| Compound | Space group | Case | Method | Remark | Absolute Seebeck coefficient S(T = 900 K) at doping level N = 1e+18 cm⁻³ [μV K⁻¹] | Absolute Seebeck coefficient S(T = 900 K) at doping level N = 1e+19 cm⁻³ [μV K⁻¹] | Absolute Seebeck coefficient S(T = 900 K) at doping level N = 1e+20 cm⁻³ [μV K⁻¹] | Absolute Seebeck coefficient S(T = 900 K) at doping level N = 1e+21 cm⁻³ [μV K⁻¹] |
|---|---|---|---|---|---|---|---|---|
| orthorhombic SnS | Pnma | electrons | r²SCAN with spin–orbit coupling | The undoped crystal's own electrons and holes change the coefficient by 10 μV/K or more up to 10¹⁸ per cm³ at 900 K, and the second set's often at heavier doping and lower temperature too. Those values hang on the gap, and on giving electrons and holes the same relaxation time. r2SCAN usually makes a gap too narrow. HSE06 gives these bands a gap of 1.17 eV | -569 | -398 | -228 | -110 |
| tetragonal Cu<sub>2</sub>Ba<sub>2</sub>TeSF<sub>2</sub> | P4mm | electrons | r²SCAN with spin–orbit coupling | - | -562 | -365 | -185 | -102 |